Compound & Symmetry & Theory & Plasma frequency [eV] & r.m.s. Fermi speed [×10⁵ m/s] & λ × ρ$_0$ [×10⁻¹⁶ Ω m²] & Minimum plasma energy ħω_p [eV] & Largest principal value of ω$_p$ [eV] & ρ × λ (best axis) [×10⁻¹⁶ Ω m²] \\
\hline
Y4Co3Ni & Pmm2 & DFT-r2SCAN & 1.20 & 1.62 & 61.1 & 1.08 & 1.35 & 52.0 \\
Ti$_2$PdPt & P4/mmm & DFT-r2SCAN & 4.99 & 4.62 & 9.49 & 4.55 & 5.78 & 7.64 \\
La$_5$Zn & C2/m & DFT-r2SCAN & 2.68 & 2.82 & 20.7 & 2.41 & 2.89 & 18.3 \\
La$_3$AgMn$_4$O$_{12}$ & P2 & r²SCAN+U & 3.01 & 5.82 & 32.3 & 2.95 & 3.05 & 31.3 \\
Tl$_2$UPuS$_4$ & P2/m & r²SCAN+rVV10 & 1.02 & 1.73 & 109 & 0.03 & 1.69 & 45.9 \\
MnCoB2 & Amm2 & DFT-r2SCAN & 4.77 & 4.27 & 10.2 & 4.13 & 5.46 & 7.18 \\
ZrVGe & P4/nmm & DFT-r2SCAN & 3.22 & 3.93 & 19.6 & 1.95 & 3.69 & 15.1 \\
HfRh$_3$Ga$_2$ & P$\bar{3}$m1 & DFT-r2SCAN & 3.35 & 3.05 & 15.9 & 2.61 & 3.66 & 13.5 \\